First-principles data

PdAgZn in I4mm
functional: r²SCAN
unit-cell volume: 90.93 Å³
number of formula units Z: 2

Ca2BiI in R-3m
functional: MS0
cell volume V (hexagonal axes): 437.4 Å³
number of atoms in the cell: 12

HfTi2Mo in Immm
functional: GGA-PBEsol
unit cell volume (8 atoms): 138.8 Å³

BaMo6Te3S3 in P-6
functional: r2SCAN+rVV10
volume of the conventional unit cell: 322.4 Å³
number of atoms in the cell: 13
volume per atom: 24.80 Å³

AuNi2 in I4/mmm
functional: r²SCAN
volume of the conventional unit cell (Z = 2): 77.58 Å³

LiSrCaMg2AlN4 in C2/m
functional: r²SCAN
cell volume: 516.8 Å³
number of formula units Z: 4

Hf5FeSn3 in P6_3/mcm
functional: r²SCAN
conventional cell volume (Z = 2): 367.9 Å³

YSn2 in Cmce
functional: SevenNet-0 (machine-learned potential)
cell volume: 656.5 Å³
number of formula units Z: 8

Na3Li in Fm-3m
functional: GGA-PBE
unit cell volume: 516.2 Å³
number of atoms in the cell: 16

CaCdMo2O8 in I-4
functional: SevenNet-l3i5 (machine-learned potential)
cell volume (24 atoms): 320.2 Å³
volume per atom: 13.34 Å³

magnesium orthotellurate (Mg3TeO6) in R3
functional: r²SCAN
conventional cell volume (hexagonal axes): 317.4 Å³
number of atoms in the cell: 30

half-Heusler MgCuSn
functional: GGA-PBEsol
cell volume V: 232.9 Å³
number of atoms in the cell: 12

Mg8O7(OH)2 in R-3m
functional: r2SCAN+rVV10
unit cell volume (hexagonal axes): 502.2 Å³
number of atoms in the cell: 57

Au6AgPd in Cmmm
functional: PET-MAD-S 1.6 (machine-learned potential)
unit cell volume: 278.5 Å³
number of formula units Z: 2
volume per atom: 17.40 Å³

Si2S in Cmcm
functional: optB86b-vdW
unit cell volume (Z = 4): 255.4 Å³
volume per atom: 21.28 Å³

Sc3ZrO in Cm
functional: HSE
unit cell volume (20 atoms): 385.6 Å³

TaMo3 in Fm-3m
functional: r2SCAN+rVV10
cell volume: 257.3 Å³
number of atoms in the cell: 16

Pu2C3-type yttrium sesquicarbide
functional: r²SCAN
unit-cell volume: 560.0 Å³
number of formula units Z: 8

PtNiSi2 in Pmc21
functional: PET-OMat-S (machine-learned potential)
unit-cell volume: 109.6 Å³
number of atoms in the cell: 8

Pb2CuWO6 in C2/m
functional: r²SCAN
cell volume V (Z = 2): 259.9 Å³

Mn5B2 in C2/c
functional: SevenNet-l3i5 (machine-learned potential)
unit cell volume (Z = 4): 263.1 Å³
volume per atom: 9.396 Å³

NbWAl in P-6m2
functional: rev-vdW-DF2
volume of the unit cell (3 atoms): 50.01 Å³

TaNb3As2P2 in Cm
functional: GGA-PBEsol
unit cell volume: 261.1 Å³
number of atoms in the cell: 16
volume per atom: 16.32 Å³

CdGePAs in I2_12_12_1
functional: HSE
volume of the unit cell: 381.8 Å³
number of atoms in the cell: 16

In2Se5 in Cc
functional: r2SCAN+D3(BJ)
unit cell volume (28 atoms): 778.6 Å³
volume per atom: 27.81 Å³

Ni4B3 in C2/c
functional: r²SCAN
cell volume (Z = 4): 233.5 Å³

LiLuO2 in I41/amd
functional: HSE
unit cell volume (Z = 4): 192.0 Å³

CaMg5 in Cmmm
functional: r²SCAN
cell volume: 304.7 Å³
number of atoms in the cell: 12

AgAu2Sc2InO6 in C2/m
functional: r²SCAN
unit cell volume: 677.8 Å³
number of atoms in the cell: 48
volume per atom: 14.12 Å³

AuCuGa2O4 in P-6m2
functional: PBEsol+U
cell volume V (8 atoms): 91.48 Å³
volume per atom: 11.44 Å³

Co4Ni in I4/m
functional: PET-OMat-S (machine-learned potential)
cell volume V: 108.3 Å³
number of atoms in the cell: 10
volume per atom: 10.83 Å³

V3MoCo3Al in P-6m2
functional: PET-OMat-S (machine-learned potential)
volume of the conventional unit cell (Z = 1): 101.5 Å³